| formula | space group | method | result |
|---|---|---|---|
| Sr2IrIn8 | P4/mmm | r2SCAN meta-GGA | electrons per atom (filled shells, Ir 5d) 8.2; band centre from the Fermi level (filled shells, Ir 5d) -2.42 eV; electrons per atom (filled shells, In 5s) 1.3; band centre from the Fermi level (filled shells, In 5s) -5.23 eV; electrons per atom (filled shells, In 5p) 2.1; band centre from the Fermi level (filled shells, In 5p) -2.68 eV |
| Sr₂MgZn₂Sn₂(PO₄)₄ | #1 | r2SCAN meta-GGA | electrons per atom (filled shells, Zn 3d) 10; band centre from the valence band top (filled shells, Zn 3d) -6.15 eV; electrons per atom (filled shells, Sn 5s) 1.6; band centre from the valence band top (filled shells, Sn 5s) -5.24 eV; electrons per atom (filled shells, Sn 5p) 1.6; band centre from the valence band top (filled shells, Sn 5p) -3.10 eV |
| Rb₂KCl₃ | #71 | r2SCAN+rVV10 | electrons per atom (filled shells, Rb 4p) 6.0; band centre from the valence band top (filled shells, Rb 4p) -8.13 eV; electrons per atom (filled shells, K 3p) 6.0; band centre from the valence band top (filled shells, K 3p) -10.91 eV; electrons per atom (filled shells, Cl 3p) 5.8; band centre from the valence band top (filled shells, Cl 3p) -0.37 eV |
| TiNi₉As₂ | #123 | r2SCAN meta-GGA | electrons per atom (filled shells, Ti 3d) 2.9; band centre from the Fermi level (filled shells, Ti 3d) -3.00 eV; electrons per atom (filled shells, Ni 3d) 8.9; band centre from the Fermi level (filled shells, Ni 3d) -2.23 eV; electrons per atom (filled shells, As 4s) 1.7; band centre from the Fermi level (filled shells, As 4s) -12.83 eV |
| MoRh5 | Cmmm | r2SCAN meta-GGA | electrons per atom (filled shells, Mo 4d) 5.0; band centre from the Fermi level (filled shells, Mo 4d) -3.47 eV; electrons per atom (filled shells, Rh 4d) 8.2; band centre from the Fermi level (filled shells, Rh 4d) -3.12 eV |
| Ca₂Pd₃Ga₄Sn | #115 | r2SCAN meta-GGA | electrons per atom (filled shells, Pd 4d) 9.3; band centre from the Fermi level (filled shells, Pd 4d) -3.43 eV; electrons per atom (filled shells, Ga 4s) 1.3; band centre from the Fermi level (filled shells, Ga 4s) -6.47 eV; electrons per atom (filled shells, Ga 4p) 2.4; band centre from the Fermi level (filled shells, Ga 4p) -2.94 eV |
| La₂MnIr₄Si₃ | #115 | r2SCAN meta-GGA | electrons per atom (filled shells, Ir 5d) 8.1; band centre from the Fermi level (filled shells, Ir 5d) -3.24 eV; electrons per atom (filled shells, Si 3p) 2.8; band centre from the Fermi level (filled shells, Si 3p) -4.08 eV |
| Zr2Ti5Co2Pd | P4/mbm | r2SCAN meta-GGA | electrons per atom (filled shells, Pd 4d) 9.2; band centre from the Fermi level (filled shells, Pd 4d) -4.10 eV |
| davidlloydite (Zn₃(AsO₄)₂·4H₂O) | - | r2SCAN meta-GGA | electrons per atom (filled shells, As 4p) 1.2; band centre from the valence band top (filled shells, As 4p) -4.48 eV; electrons per atom (filled shells, O 2p) 5.1; band centre from the valence band top (filled shells, O 2p) -2.79 eV |
| CoFe(PO₄)₂ | #1 | r2SCAN+U | electrons per atom (filled shells, O 2p) 5.1; band centre from the valence band top (filled shells, O 2p) -2.96 eV |
| K₄CeY₃Se₈ | #166 | r2SCAN+rVV10 | electrons per atom (filled shells, Se 4p) 4.9; band centre from the valence band top (filled shells, Se 4p) -2.92 eV |
| Sn₃Se₂S | #164 | r2SCAN+rVV10 | electrons per atom (filled shells, Sn 5s) 1.9; band centre from the Fermi level (filled shells, Sn 5s) -6.39 eV; electrons per atom (filled shells, Sn 5p) 1.7; electrons per atom (filled shells, Se 4p) 4.5; band centre from the Fermi level (filled shells, Se 4p) -3.72 eV; electrons per atom (filled shells, S 3p) 4.6 |
| Ag₃SBr | #63 | r2SCAN meta-GGA | electrons per atom (filled shells, Ag 4d) 9.9; band centre from the valence band top (filled shells, Ag 4d) -3.23 eV; electrons per atom (filled shells, S 3p) 5.0; band centre from the valence band top (filled shells, S 3p) -3.41 eV; electrons per atom (filled shells, Br 4p) 5.6; band centre from the valence band top (filled shells, Br 4p) -2.88 eV |
| LaPd₂In | #51 | r2SCAN meta-GGA | electrons per atom (filled shells, In 5s) 1.2; band centre from the Fermi level (filled shells, In 5s) -5.80 eV; electrons per atom (filled shells, In 5p) 2.1; band centre from the Fermi level (filled shells, In 5p) -2.32 eV |
| BiFeSbO6 | P312 | r2SCAN+U | electrons per atom (filled shells, Sb 5s) 0.7; band centre from the Fermi level (filled shells, Sb 5s) -8.22 eV; electrons per atom (filled shells, Sb 5p) 1.0; band centre from the Fermi level (filled shells, Sb 5p) -4.97 eV; electrons per atom (filled shells, O 2p) 5.0; band centre from the Fermi level (filled shells, O 2p) -3.01 eV |
| Ga₅O₇(OH) | #186 | r2SCAN meta-GGA | electrons per atom (filled shells, H 1s) 0.3; band centre from the valence band top (filled shells, H 1s) -6.81 eV |
| Hf₂Ti₄In₂C | #71 | r2SCAN meta-GGA | electrons per atom (filled shells, Hf 5d) 3.1; band centre from the Fermi level (filled shells, Hf 5d) -1.94 eV; electrons per atom (filled shells, Ti 3d) 2.8; band centre from the Fermi level (filled shells, Ti 3d) -1.55 eV; electrons per atom (filled shells, In 5s) 1.1; band centre from the Fermi level (filled shells, In 5s) -6.37 eV |
| CaY₃Zr₂N₆ | #12 | r2SCAN meta-GGA | electrons per atom (filled shells, Y 4d) 1.5; band centre from the Fermi level (filled shells, Y 4d) -3.61 eV; electrons per atom (filled shells, Zr 4d) 2.2; band centre from the Fermi level (filled shells, Zr 4d) -4.01 eV; electrons per atom (filled shells, N 2p) 4.2; band centre from the Fermi level (filled shells, N 2p) -3.60 eV |
| TlIO₂F₂ | #29 | r2SCAN meta-GGA | electrons per atom (filled shells, O 2p) 4.9; band centre from the valence band top (filled shells, O 2p) -2.03 eV; electrons per atom (filled shells, F 2p) 5.6; band centre from the valence band top (filled shells, F 2p) -3.45 eV |
| Hf₄PdGa | #124 | r2SCAN meta-GGA | electrons per atom (filled shells, Hf 5d) 3.0; band centre from the Fermi level (filled shells, Hf 5d) -1.53 eV; electrons per atom (filled shells, Pd 4d) 9.1; band centre from the Fermi level (filled shells, Pd 4d) -4.19 eV; electrons per atom (filled shells, Ga 4s) 1.0; band centre from the Fermi level (filled shells, Ga 4s) -6.76 eV |
| Mn₂Ni₃P | #166 | r2SCAN meta-GGA | electrons per atom (filled shells, Mn 3d) 5.5; band centre from the Fermi level (filled shells, Mn 3d) -3.16 eV; electrons per atom (filled shells, Ni 3d) 8.9; band centre from the Fermi level (filled shells, Ni 3d) -2.27 eV; electrons per atom (filled shells, P 3p) 3.9; band centre from the Fermi level (filled shells, P 3p) -5.80 eV |
| Y₄Pd₁₂Cu | #229 | r2SCAN meta-GGA | electrons per atom (filled shells, Y 4d) 1.9; band centre from the Fermi level (filled shells, Y 4d) -2.80 eV; electrons per atom (filled shells, Pd 4d) 9.4; band centre from the Fermi level (filled shells, Pd 4d) -2.76 eV; electrons per atom (filled shells, Cu 3d) 9.7; band centre from the Fermi level (filled shells, Cu 3d) -2.38 eV |
| Ta₂PtS₇ | #12 | r2SCAN+rVV10 | electrons per atom (filled shells, Pt 5d) 8.4; band centre from the Fermi level (filled shells, Pt 5d) -4.32 eV; electrons per atom (filled shells, Ta 5d) 3.6; electrons per atom (filled shells, S 3p) 4.4; band centre from the Fermi level (filled shells, S 3p) -3.64 eV |
| CuZnSn | F-43m | r2SCAN meta-GGA | electrons per atom (filled shells, Cu 3d) 9.7; band centre from the Fermi level (filled shells, Cu 3d) -3.80 eV; electrons per atom (filled shells, Zn 3d) 10; band centre from the Fermi level (filled shells, Zn 3d) -7.60 eV; electrons per atom (filled shells, Sn 5s) 1.7; band centre from the Fermi level (filled shells, Sn 5s) -7.58 eV |
| Y₆Sn₂TeSe₃ | #12 | r2SCAN+rVV10 | electrons per atom (filled shells, Te 5s) 1.6; band centre from the Fermi level (filled shells, Te 5s) -12.67 eV; electrons per atom (filled shells, Te 5p) 4.5; band centre from the Fermi level (filled shells, Te 5p) -4.28 eV; electrons per atom (filled shells, Se 4p) 4.6; band centre from the Fermi level (filled shells, Se 4p) -4.85 eV |
| La₃Ni₂Sn₇ | #65 | r2SCAN meta-GGA | electrons per atom (filled shells, Sn 5s) 1.4; band centre from the Fermi level (filled shells, Sn 5s) -7.44 eV; electrons per atom (filled shells, Sn 5p) 2.6; band centre from the Fermi level (filled shells, Sn 5p) -2.79 eV |
| B2 TiRh | #221 | r2SCAN meta-GGA | electrons per atom (filled shells, Ti 3d) 2.8; band centre from the Fermi level (filled shells, Ti 3d) -2.87 eV; electrons per atom (filled shells, Rh 4d) 8.3; band centre from the Fermi level (filled shells, Rh 4d) -3.66 eV |
| ZnSiF₆ | #148 | r2SCAN meta-GGA | electrons per atom (filled shells, Zn 3d) 10; band centre from the valence band top (filled shells, Zn 3d) -2.20 eV; electrons per atom (filled shells, Si 3p) 0.6; band centre from the valence band top (filled shells, Si 3p) -4.64 eV; electrons per atom (filled shells, F 2p) 5.7; band centre from the valence band top (filled shells, F 2p) -2.41 eV |
| KTe₆ | #15 | r2SCAN+rVV10 | electrons per atom (filled shells, K 3p) 6.0; band centre from the Fermi level (filled shells, K 3p) -14.42 eV; electrons per atom (filled shells, Te 5s) 1.9; band centre from the Fermi level (filled shells, Te 5s) -11.37 eV; electrons per atom (filled shells, Te 5p) 4.1; band centre from the Fermi level (filled shells, Te 5p) -3.01 eV |
| ReSbOF₉ | #14 | r2SCAN+rVV10 | electrons per atom (filled shells, O 2p) 4.3; band centre from the valence band top (filled shells, O 2p) -5.03 eV; electrons per atom (filled shells, F 2p) 5.5; band centre from the valence band top (filled shells, F 2p) -4.82 eV |
| Pd₅TlSb | #123 | r2SCAN meta-GGA | electrons per atom (filled shells, Pd 4d) 9.4; band centre from the Fermi level (filled shells, Pd 4d) -2.92 eV; electrons per atom (filled shells, Tl 6s) 1.3; band centre from the Fermi level (filled shells, Tl 6s) -7.09 eV; electrons per atom (filled shells, Tl 6p) 1.9; band centre from the Fermi level (filled shells, Tl 6p) -3.67 eV |
| Sr₆RhRu₂O₁₂ | #12 | r2SCAN meta-GGA | electrons per atom (filled shells, Rh 4d) 7.1; band centre from the Fermi level (filled shells, Rh 4d) -3.38 eV; electrons per atom (filled shells, Ru 4d) 5.8; band centre from the Fermi level (filled shells, Ru 4d) -4.63 eV; electrons per atom (filled shells, O 2p) 5.1; band centre from the Fermi level (filled shells, O 2p) -3.78 eV |